(110)-oriented MnCo₂Al surface (space group Fm-3m), 4.0 Å thick film by HSE06 -> density of states within about 0.2 eV of the Fermi level 0.382 states/eV per atom, spin polarisation near the Fermi level -18.68 %, largest spin moment on one atom 3.687 μB
MgNiPt2 (space group P4/mmm) by r²SCAN -> energy of formation -0.47 eV/atom
Ba₇PtAu₃ (space group Cm) by r²SCAN -> energy of formation -0.59 eV/atom
Hf2Pd3 (space group C2/m) by r²SCAN -> permittivity at 633 nm (ε1) 2.9, permittivity at 633 nm (ε2) 11
Ni₃AuSi₆ (space group R-3m) by r²SCAN -> mean on site force constant (Ni) 235 N/m, mean on site force constant (Au) 107 N/m, mean on site force constant (Si) 168 N/m
Ca₂MnPtO₆ (space group C2/m) by r²SCAN+U -> energy above hull 69 meV/atom, density 6.40 g/cm³, formation energy with spin-orbit coupling -2.162 eV/atom
pyrite-type GeN₂ by LDA -> lowest optical phonon at the zone centre (negative if imaginary) 228.9 cm⁻¹
LiTlThTe3 (space group Cmcm) by r²SCAN+rVV10 -> energy above hull 15 meV/atom, cohesive energy 4.07 eV/atom, density 6.90 g/cm³, formation energy with spin-orbit coupling -1.071 eV/atom
MnAu₆Ga (space group C2/m) by r²SCAN -> plasma frequency 5.98 eV, rms Fermi velocity 9.22 ×10⁵ m/s, resistivity times mean free path 13.5 ×10⁻¹⁶ Ω m², lowest plasma frequency 5.38 eV, highest plasma frequency 6.38 eV, resistivity times mean free path along best axis 11.9 ×10⁻¹⁶ Ω m²
Li2SrPuO6 (space group R-3) by r²SCAN shifted to the HSE06 gap -> calculated onset above band gap 0.02 eV, onset of direct absorption at 10 per μm 3.69 eV, direct absorption at 589 nm 0.00 per μm, efficiency of an ideal solar cell 0.5 μm thick by direct absorption 10.6 %
Ca3Ga2P4 (space group C2/c), holes by HSE06+SOC -> highest power factor over relaxation time (300 K) 2.6 ×10¹⁰ W/(m K² s), highest power factor over relaxation time (600 K) 7.1 ×10¹⁰ W/(m K² s), highest power factor over relaxation time (900 K) 14 ×10¹⁰ W/(m K² s)
BaMgC2O6 (space group R-3) by PBEsol -> mean electronic relative permittivity 2.856, long-wavelength refractive index (mean over directions) 1.690, birefringence (extraordinary less ordinary index) -0.189; vs observed: BaMgC2O6 (norsethite): refractive index 1.519 (at 589 nm, along c)